DFT results

1. BaNi2Pt6HgSi8 (P1): DFT (PBEsol) net magnetic moment μ 0.0 μB per atom
2. RhNiCu2 (R-3m): DFT (PBEsol) net magnetic moment μ 0.1 μB per atom
3. Ba3Lu2O9Tc (P-3m1, #164): DFT (r2SCAN) net magnetic moment μ 0.1 μB per atom
4. urea phase I (carbamide): r2SCAN+rVV10 net magnetic moment μ 0.0 μB per atom
5. AgAlMg2Te4 (I-4, #82): r2SCAN+rVV10 net magnetic moment μ 0.0 μB per atom
6. BaCr2O5 (Pmmn, #59): PBEsol+U net magnetic moment μ 0.0 μB per atom
7. Cr2IrAl2B2 (Cmmm): DFT (r2SCAN) (remark: the magnetic order is undecided) net magnetic moment μ 0.1 μB per atom
8. hexagonal GST225: HSE06+D3 net magnetic moment μ 0.0 μB per atom
9. AgCl6Rb2Rh (P-3m1, #164): r2SCAN+rVV10 net magnetic moment μ 0.0 μB per atom
10. La2AcMnPO3Te (P4/nmm): hybrid DFT (HSE06) net magnetic moment μ 0.0 μB per atom
11. FeIn4Si5 (P3m1, #156): DFT (r2SCAN) net magnetic moment μ 0.0 μB per atom
12. Ca2MgMnSe4 (P2/m): DFT (r2SCAN) net magnetic moment μ 0.0 μB per atom
13. BaGd2O3 (C2/m, #12): hybrid DFT (HSE06) net magnetic moment μ 0.0 μB per atom
14. ZnHfF6 (R-3): r2SCAN+rVV10 net magnetic moment μ 0.0 μB per atom
15. AlCrN4O2P2 (P-1, #2): DFT (r2SCAN) net magnetic moment μ 0.0 μB per atom
16. AsMnTi6 (Pm-3, #200): DFT (r2SCAN) net magnetic moment μ 0.1 μB per atom
17. potassium triniobate (Pmmn, #59): hybrid DFT (HSE06) net magnetic moment μ 0.0 μB per atom
18. Hg4MoO5 (P2/c, #13): r2SCAN+rVV10 net magnetic moment μ 0.0 μB per atom
19. C2TaTi2 (C2/c, #15): DFT (PBEsol) net magnetic moment μ 0.0 μB per atom
20. AlAsO6Sn (P312, #149): DFT (r2SCAN) net magnetic moment μ 0.0 μB per atom
21. tellurohauchecornite (BiNi9S8Te): DFT (r2SCAN) net magnetic moment μ 0.0 μB per atom
22. ordered Mg0.5Zn0.5Co2 (F-43m, #216): DFT (r2SCAN) net magnetic moment μ 1.1 μB per atom
23. B2FeRhRu4Ti2 (P2/m, #10): DFT (r2SCAN) net magnetic moment μ 0.0 μB per atom [lab value: B2FeRhRu4Ti2 (P4/mbm): saturation moment per atom 0.06 μB (5 K, at 7 T)]
24. O4PbZr (P2/c, #13): r2SCANh net magnetic moment μ 0.0 μB per atom
25. AgAuO2Pt (P2/m, #10): DFT (r2SCAN) (remark: the magnetic order is undecided) net magnetic moment μ 0.0 μB per atom
26. Ce2Cs3Te6Th (C2/m, #12): r2SCAN+rVV10 net magnetic moment μ 0.0 μB per atom
27. Ni4O8Zn (Imm2, #44): r2SCAN+U net magnetic moment μ 0.2 μB per atom
28. AlCCrY2 (P4/mmm, #123): DFT (r2SCAN) net magnetic moment μ 0.0 μB per atom
29. Co3Fe2Mn (P4/mmm, #123), biaxially strained by -2.4% in the (110) plane: r2SCAN+rVV10 net magnetic moment μ 2.3 μB per atom
30. Mg3MnO5 (C2/m, #12): hybrid DFT (HSE06) net magnetic moment μ 0.0 μB per atom
31. Au2BaO4 (Cmmm, #65): hybrid DFT (HSE06) net magnetic moment μ 0.0 μB per atom
32. AlBeCdCuTe4 (I-4, #82): r2SCAN+rVV10 net magnetic moment μ 0.0 μB per atom